{"formula": "CeCdTl", "sg": "P63/mmc", "xc": "r2SCAN", "remark": "metallic, and in good metals electrons carry most of the heat", "electronic thermal conductivity by Wiedemann Franz at 300 K (PBEsol) [W/(m K)]": 6.1, "bulk over shear modulus": 1.50, "longitudinal sound speed [km/s]": 3.28, "transverse sound speed [km/s]": 1.95, "mean sound speed [km/s]": 2.16, "Debye temperature [K]": 213, "minimum lattice thermal conductivity [W/(m K)]": 0.44}
{"formula": "monoclinic Ge3 Ni5", "sg": "C2/c", "case": "300 K", "xc": "r2SCAN", "remark": "metallic, and in good metals electrons carry most of the heat; the lattice part leaves out scattering by electrons, so may be too high", "electronic thermal conductivity by Wiedemann Franz at 300 K (PBEsol) [W/(m K)]": 21, "lattice thermal conductivity within one 100 nm grain (a) [W/(m K)]": 1.3, "lattice thermal conductivity within one 100 nm grain (b) [W/(m K)]": 1.4, "lattice thermal conductivity within one 100 nm grain (c) [W/(m K)]": 1.2}
{"formula": "tetragonal dihafnium silicide", "sg": "I4/mcm", "xc": "r2SCAN", "remark": "metallic, and in good metals electrons carry most of the heat", "electronic thermal conductivity by Wiedemann Franz at 300 K [W/(m K)]": 32, "bulk over shear modulus": 1.36, "longitudinal sound speed [km/s]": 5.05, "transverse sound speed [km/s]": 3.08, "mean sound speed [km/s]": 3.40, "Debye temperature [K]": 383, "minimum lattice thermal conductivity [W/(m K)]": 0.89}
{"formula": "D022-TiGa3", "xc": "r2SCAN", "remark": "metallic, and in good metals electrons carry most of the heat", "electronic thermal conductivity by Wiedemann Franz at 300 K [W/(m K)]": 61, "bulk over shear modulus": 1.35, "longitudinal sound speed [km/s]": 5.71, "transverse sound speed [km/s]": 3.49, "mean sound speed [km/s]": 3.85, "Debye temperature [K]": 461, "minimum lattice thermal conductivity [W/(m K)]": 1.1}